Calculated properties

Within r2SCAN+SOC, p-type transport in hexagonal CrSr3N3 (space group P6_3/m, hexagonal) (remark: The undoped crystal's own electrons and holes change the coefficient by 10 μV/K or more up to 10²⁰ per cm³ at 300 K, up to 10²¹ at 600 K and up to 10²¹ at 900 K, and the second set's often at heavier doping and lower temperature too. Those values, of which some even have their sign reversed, hang on the overlap, and on giving electrons and holes the same relaxation time. r2SCAN can close a real gap. HSE06 gives these bands no gap) is found to have a Seebeck coefficient at 300 K (doping 1e+18 per cm³) of -5 μV/K, a Seebeck coefficient at 300 K (doping 1e+19 per cm³) of -5 μV/K, a Seebeck coefficient at 300 K (doping 1e+20 per cm³) of -6 μV/K and a Seebeck coefficient at 300 K (doping 1e+21 per cm³) of -2 μV/K. Within r2SCAN+SOC, electrons in Cu2InAlSe3S (space group P1) (remark: The undoped crystal's own electrons and holes change the coefficient by 10 μV/K or more up to 10¹⁸ per cm³ at 900 K, and the second set's often at heavier doping and lower temperature too. Those values hang on the gap, and on giving electrons and holes the same relaxation time. r2SCAN usually makes a gap too narrow. HSE06 gives these bands a gap of 1.55 eV) is found to have a Seebeck coefficient at 300 K (doping 1e+18 per cm³) of -239 μV/K, a Seebeck coefficient at 300 K (doping 1e+19 per cm³) of -87 μV/K and a Seebeck coefficient at 300 K (doping 1e+20 per cm³) of -26 μV/K. Holes in BaGa2H2 (space group P-3m1) was studied in r2SCAN+SOC (remark: The undoped crystal's own electrons and holes change the coefficient by 10 μV/K or more up to 10²⁰ per cm³ at 300 K, up to 10²⁰ at 600 K and up to 10²⁰ at 900 K, and the second set's often at heavier doping and lower temperature too. Those values, of which some even have their sign reversed, hang on the overlap, and on giving electrons and holes the same relaxation time. r2SCAN can close a real gap. HSE06 gives these bands no gap), where its Seebeck coefficient at 300 K (doping 1e+18 per cm³) equals -16 μV/K, its Seebeck coefficient at 300 K (doping 1e+19 per cm³) equals -15 μV/K, its Seebeck coefficient at 300 K (doping 1e+20 per cm³) equals -7 μV/K and its Seebeck coefficient at 300 K (doping 1e+21 per cm³) equals 19 μV/K. P-type transport in monoclinic CaGeP2O8 (space group C2/c, monoclinic) was studied in HSE06+SOC, where its Seebeck coefficient at 300 K (doping 1e+18 per cm³) equals 605 μV/K, its Seebeck coefficient at 300 K (doping 1e+19 per cm³) equals 408 μV/K, its Seebeck coefficient at 300 K (doping 1e+20 per cm³) equals 218 μV/K and its Seebeck coefficient at 300 K (doping 1e+21 per cm³) equals 85 μV/K. Within HSE06+SOC, p-type transport in L12 Pt3Ti (space group Pm-3m, cubic) is found to have a Seebeck coefficient at 300 K (doping 1e+18 per cm³) of -21 μV/K, a Seebeck coefficient at 300 K (doping 1e+19 per cm³) of -21 μV/K, a Seebeck coefficient at 300 K (doping 1e+20 per cm³) of -21 μV/K and a Seebeck coefficient at 300 K (doping 1e+21 per cm³) of 7 μV/K. Electrons in CH3NH3AsO2·H2O (space group P21) was studied in HSE06+SOC, where its Seebeck coefficient at 300 K (doping 1e+18 per cm³) equals -633 μV/K, its Seebeck coefficient at 300 K (doping 1e+19 per cm³) equals -435 μV/K, its Seebeck coefficient at 300 K (doping 1e+20 per cm³) equals -241 μV/K and its Seebeck coefficient at 300 K (doping 1e+21 per cm³) equals -70 μV/K. Within HSE06+SOC, electrons in Ba3SeS2 (space group Immm) is found to have a Seebeck coefficient at 300 K (doping 1e+18 per cm³) of -498 μV/K, a Seebeck coefficient at 300 K (doping 1e+19 per cm³) of -302 μV/K, a Seebeck coefficient at 300 K (doping 1e+20 per cm³) of -127 μV/K and a Seebeck coefficient at 300 K (doping 1e+21 per cm³) of -31 μV/K. P-type transport in monoclinic Bi3SbS6 (space group P2_1/m, monoclinic) was studied in r2SCAN+SOC (remark: The undoped crystal's own electrons and holes change the coefficient by 10 μV/K or more up to 10¹⁹ per cm³ at 900 K, and the second set's often at heavier doping and lower temperature too. Those values, of which some even have their sign reversed, hang on the gap, and on giving electrons and holes the same relaxation time. r2SCAN usually makes a gap too narrow. HSE06 gives these bands a gap of 1.19 eV), where its Seebeck coefficient at 300 K (doping 1e+18 per cm³) equals 610 μV/K, its Seebeck coefficient at 300 K (doping 1e+19 per cm³) equals 412 μV/K, its Seebeck coefficient at 300 K (doping 1e+20 per cm³) equals 223 μV/K and its Seebeck coefficient at 300 K (doping 1e+21 per cm³) equals 82 μV/K.